Formula & Symmetry & Method & Remark & Electron v$_d$,max [10⁷ cm/s] \\
\hline
orthorhombic CaZnSe$_2$ & #31 & ensemble Monte Carlo (on r2SCAN's valleys corrected by HSE06) & still rising where the simulation ends & 0.95 \\